At the DFT (r2SCAN) level, PdCo9V2 (P4/mmm, #123) shows a states at the Fermi level per eV per atom of its element (V 3d) of 0.51, a states at the Fermi level per eV per atom of its element (Co 3d) of 0.94 and a states at the Fermi level per eV per atom of its element (Pd 4d) of 0.41.
At the DFT (r2SCAN) level, Ga3Mn4V (P4/mmm, #123) shows a states at the Fermi level per eV per atom of its element (V 3d) of 0.25, a states at the Fermi level per eV per atom of its element (Mn 3d) of 0.35, a states at the Fermi level per eV per atom of its element (Ga 4s) of 0.042 and a states at the Fermi level per eV per atom of its element (Ga 4p) of 0.18.
At the DFT (r2SCAN) level, AlGa2Sc6 (Immm, #71) shows a states at the Fermi level per eV per atom of its element (Sc 3d) of 0.62, a states at the Fermi level per eV per atom of its element (Ga 4s) of 0.008, a states at the Fermi level per eV per atom of its element (Ga 4p) of 0.18 and a states at the Fermi level per eV per atom of its element (Al 3p) of 0.077.
At the DFT (r2SCAN) level, Cu2Hf (I4/mmm, #139) shows a states at the Fermi level per eV per atom of its element (Hf 5d) of 1.03 and a states at the Fermi level per eV per atom of its element (Cu 3d) of 0.10.
At the DFT (r2SCAN) level, Sc2ZrPt2 (P4/mbm) shows a states at the Fermi level per eV per atom of its element (Sc 3d) of 0.88, a states at the Fermi level per eV per atom of its element (Zr 4d) of 1.46 and a states at the Fermi level per eV per atom of its element (Pt 5d) of 0.18.
According to DFT (r2SCAN), Ag3Pt13 (Amm2, #38) has a states at the Fermi level per eV per atom of its element (Pt 5d) of 1.43 and a states at the Fermi level per eV per atom of its element (Ag 4d) of 0.16.
According to DFT (r2SCAN), Ag3Zn12Ga (P4/mmm) has a states at the Fermi level per eV per atom of its element (Ag 4d) of 0.057, a states at the Fermi level per eV per atom of its element (Zn 3d) of 0.009, a states at the Fermi level per eV per atom of its element (Ga 4s) of 0.097 and a states at the Fermi level per eV per atom of its element (Ga 4p) of 0.35.
According to DFT (r2SCAN), BaCa4Pd5 (P4/mmm) has a states at the Fermi level per eV per atom of its element (Ba 5d) of 0.29, a states at the Fermi level per eV per atom of its element (Ca 3d) of 0.23 and a states at the Fermi level per eV per atom of its element (Pd 4d) of 0.11.
According to DFT (r2SCAN), CaCu (P21/m) has a states at the Fermi level per eV per atom of its element (Ca 3d) of 0.44 and a states at the Fermi level per eV per atom of its element (Cu 3d) of 0.054.
According to DFT (r2SCAN), Au2Mg2Sr (I4/mmm, #139) has a states at the Fermi level per eV per atom of its element (Sr 4d) of 0.85 and a states at the Fermi level per eV per atom of its element (Au 5d) of 0.048.
At the DFT (r2SCAN) level, Ca6Pd5Zn (Immm) shows a states at the Fermi level per eV per atom of its element (Ca 3d) of 0.26, a states at the Fermi level per eV per atom of its element (Pd 4d) of 0.079 and a states at the Fermi level per eV per atom of its element (Zn 3d) of 0.003.
According to DFT (r2SCAN), RuTi2Hf (P4/mmm, #123) has a states at the Fermi level per eV per atom of its element (Hf 5d) of 0.84, a states at the Fermi level per eV per atom of its element (Ti 3d) of 1.05 and a states at the Fermi level per eV per atom of its element (Ru 4d) of 0.27.
According to r2SCAN+rVV10, Sr3Mg2Sb4 (C2/m) has a states at the Fermi level per eV per atom of its element (Sr 4d) of 0.089, a states at the Fermi level per eV per atom of its element (Sb 5s) of 0.011 and a states at the Fermi level per eV per atom of its element (Sb 5p) of 0.15.
At the DFT (r2SCAN) level, Ag3Ni2La4 (P2/m, #10) shows a states at the Fermi level per eV per atom of its element (La 5d) of 1.06, a states at the Fermi level per eV per atom of its element (La 4f) of 0.11, a states at the Fermi level per eV per atom of its element (Ni 3d) of 0.35 and a states at the Fermi level per eV per atom of its element (Ag 4d) of 0.055.
At the DFT (r2SCAN) level, CuMg2N (Cmcm, #63) shows a states at the Fermi level per eV per atom of its element (Cu 3d) of 0.049 and a states at the Fermi level per eV per atom of its element (N 2p) of 0.19.
At the DFT (r2SCAN) level, In2IrCoLa6 (I4/mmm, #139) shows a states at the Fermi level per eV per atom of its element (La 5d) of 0.81, a states at the Fermi level per eV per atom of its element (La 4f) of 0.12, a states at the Fermi level per eV per atom of its element (Co 3d) of 0.22, a states at the Fermi level per eV per atom of its element (Ir 5d) of 0.22, a states at the Fermi level per eV per atom of its element (In 5s) of 0.014 and a states at the Fermi level per eV per atom of its element (In 5p) of 1.44.
At the r2SCAN+rVV10 level, La5Si5I3 (C2/m) shows a states at the Fermi level per eV per atom of its element (La 5d) of 0.53, a states at the Fermi level per eV per atom of its element (La 4f) of 0.090, a states at the Fermi level per eV per atom of its element (Si 3p) of 0.18 and a states at the Fermi level per eV per atom of its element (I 5p) of 0.033.
At the DFT (r2SCAN) level, CuPt (P-6m2, #187) shows a states at the Fermi level per eV per atom of its element (Pt 5d) of 0.48 and a states at the Fermi level per eV per atom of its element (Cu 3d) of 0.11.
According to DFT (r2SCAN), CaLa3In12 (P4/mmm) has a states at the Fermi level per eV per atom of its element (Ca 3d) of 0.54, a states at the Fermi level per eV per atom of its element (La 5d) of 0.70, a states at the Fermi level per eV per atom of its element (La 4f) of 0.16, a states at the Fermi level per eV per atom of its element (In 5s) of 0.12 and a states at the Fermi level per eV per atom of its element (In 5p) of 0.37.
At the DFT (r2SCAN) level, Y3CSe2 (Fddd, #70) shows a states at the Fermi level per eV per atom of its element (Y 4d) of 0.47, a states at the Fermi level per eV per atom of its element (C 2p) of 0.065 and a states at the Fermi level per eV per atom of its element (Se 4p) of 0.053.
At the r2SCAN+rVV10 level, AgSn2SeS3 (R-3m) shows a states at the Fermi level per eV per atom of its element (Ag 4d) of 0.085, a states at the Fermi level per eV per atom of its element (Sn 5s) of 0.49, a states at the Fermi level per eV per atom of its element (Sn 5p) of 0.029, a states at the Fermi level per eV per atom of its element (Se 4p) of 0.25 and a states at the Fermi level per eV per atom of its element (S 3p) of 0.47.
According to DFT (r2SCAN), LaRh2Bi2 (P21/m) has a states at the Fermi level per eV per atom of its element (La 5d) of 0.67, a states at the Fermi level per eV per atom of its element (La 4f) of 0.11, a states at the Fermi level per eV per atom of its element (Rh 4d) of 0.64, a states at the Fermi level per eV per atom of its element (Bi 6s) of 0.051 and a states at the Fermi level per eV per atom of its element (Bi 6p) of 0.41.
According to r2SCAN+rVV10, Cs3NaU2S6 (C2/m) has a states at the Fermi level per eV per atom of its element (U 6d) of 0.056, a states at the Fermi level per eV per atom of its element (U 5f) of 0.76 and a states at the Fermi level per eV per atom of its element (S 3p) of 0.030.
According to DFT (r2SCAN), Pb3Pt2RhCe2Ca (Amm2, #38) has a states at the Fermi level per eV per atom of its element (Ca 3d) of 0.24, a states at the Fermi level per eV per atom of its element (Ce 5d) of 0.51, a states at the Fermi level per eV per atom of its element (Ce 4f) of 2.09, a states at the Fermi level per eV per atom of its element (Rh 4d) of 0.27, a states at the Fermi level per eV per atom of its element (Pt 5d) of 0.10 and a states at the Fermi level per eV per atom of its element (Pb 6s) of 0.014.
At the DFT (r2SCAN) level, BaEu (P4/nmm) shows a states at the Fermi level per eV per atom of its element (Ba 5d) of 0.82, a states at the Fermi level per eV per atom of its element (Eu 5d) of 0.54 and a states at the Fermi level per eV per atom of its element (Eu 4f) of 0.12.
According to DFT (r2SCAN), CuTi5Sb2 (I4/mcm, #140) has a states at the Fermi level per eV per atom of its element (Ti 3d) of 1.11, a states at the Fermi level per eV per atom of its element (Cu 3d) of 0.19, a states at the Fermi level per eV per atom of its element (Sb 5s) of 0.008 and a states at the Fermi level per eV per atom of its element (Sb 5p) of 0.059.
At the DFT (r2SCAN) level, Zn5Ce (P6/mmm, #191) shows a states at the Fermi level per eV per atom of its element (Ce 5d) of 0.77, a states at the Fermi level per eV per atom of its element (Ce 4f) of 0.64 and a states at the Fermi level per eV per atom of its element (Zn 3d) of 0.007.
At the DFT (r2SCAN) level, In9Ag2Sr3 (Immm, #71) shows a states at the Fermi level per eV per atom of its element (Sr 4d) of 0.26, a states at the Fermi level per eV per atom of its element (Ag 4d) of 0.036, a states at the Fermi level per eV per atom of its element (In 5s) of 0.048 and a states at the Fermi level per eV per atom of its element (In 5p) of 0.20.
According to DFT (r2SCAN), Ba4MgAu3 (Pmm2) has a states at the Fermi level per eV per atom of its element (Ba 5d) of 0.93 and a states at the Fermi level per eV per atom of its element (Au 5d) of 0.037.
According to DFT (r2SCAN), V3CrS6 (P6_322, #182) has a states at the Fermi level per eV per atom of its element (Cr 3d) of 0.088, a states at the Fermi level per eV per atom of its element (V 3d) of 0.18 and a states at the Fermi level per eV per atom of its element (S 3p) of 0.020.
At the DFT (r2SCAN) level, Ti2TaB6 (P6/mmm) shows a states at the Fermi level per eV per atom of its element (Ti 3d) of 0.58, a states at the Fermi level per eV per atom of its element (Ta 5d) of 0.39 and a states at the Fermi level per eV per atom of its element (B 2p) of 0.057.
At the DFT (r2SCAN) level, CuCoZr4P2 (Pm, #6) shows a states at the Fermi level per eV per atom of its element (Zr 4d) of 0.72, a states at the Fermi level per eV per atom of its element (Co 3d) of 0.60, a states at the Fermi level per eV per atom of its element (Cu 3d) of 0.13 and a states at the Fermi level per eV per atom of its element (P 3p) of 0.076.